DFT results

Crystal & Symmetry & System & Functional & Remark & Result \\
\hline
MnGaSi (manganese gallium silicide) & Pnma & - & DFT (r2SCAN) & doubtful & conduction-band effective mass 0.93 m_e \\
α-SnO & P4/nmm & - & r2SCAN+rVV10 & - & compressive thermal stress along a per unit temperature rise in a fixed cell at room temperature 2.5 MPa/K; thermal pressure slope ∂Pth/∂T along b at room temperature 2.5 MPa/K; thermal pressure coefficient along the c axis at room temperature 1.4 MPa/K \\
VTaO₄ (vanadium tantalum oxide) & C2/m & - & PBEsol+DMFT & - & maximum PM-phase persistent d-shell moment 1.926 Bohr magnetons; largest unscreened (instantaneous) d-shell local moment 2.136 Bohr magnetons \\
PtGeSe₄ & C2/m & - & r2SCAN+rVV10 & - & mh* normal to the bc plane 0.21 m_e; hole effective mass along the c axis 1.2 m_e; hole effective mass along b 1.8 m_e \\
F-43m BeS(110) on P21/m HfS3(001) & - & - & r2SCAN+rVV10 with HSE06 band edges & - & valence-band edge of BeS above that of HfS₃ -0.14 eV; conduction-band edge of BeS above that of HfS₃ 2.00 eV \\
CrVF₆ (chromium vanadium fluoride) & R3̄ & at 600 K & r2SCAN+U & - & phonon thermal conductivity 6.3 W/(m·K); κ_lat without phonon-isotope scattering 6.3 W/(m·K); κL at 100 nm grain size 5.3 W/(m·K); lattice thermal diffusivity 1.9 mm²/s; isochoric heat capacity per unit volume 3.25 MJ/(m³ K); heat-capacity-weighted anharmonic linewidth (% of frequency) 4.1 \\
Er5Ga3 & P63/mcm & - & DFT (r2SCAN) & - & electric field gradient (EFG) Vzz at gallium nuclei 6.74 ×10²¹ V/m²; EFG asymmetry parameter η at the Ga site 0.25; magnitude of the Ga quadrupole coupling constant 27.9 MHz; highest zero-field quadrupole resonance frequency of the Ga nuclei 14.1 MHz \\
Ba8In3 & Pm-3m & - & DFT (r2SCAN) & - & CIE L* 66; CIELAB a* (+ red, − green) 7; b* 0.00; C*ab 7 \\
HfCu6Zn5 & Cmmm & - & DFT (r2SCAN) & - & shortest Cu–Zn distance 2.46 Å; shortest Hf–Cu distance 2.63 Å \\
Sc2WC2 & C2/c & - & DFT (r2SCAN) & - & average Bader volume per Sc atom 10.9 Å^3; average Bader volume per W atom 20.3 Å^3; average Bader volume per C atom 13.9 Å^3 \\
K4SnO4 & P-1 & interstitial H & r2SCAN with HSE06 band edges & further charges may be stable & unpaired electron number in the q = +1 state 0.00; unpaired electron number in the q = 0 state 1 \\
P63/mmc V2AlC(0001) on P4/nmm NdSF(001) & - & - & r2SCAN+rVV10 & this method failed a lab check: work of separation & separation work 2.45 J m⁻² \\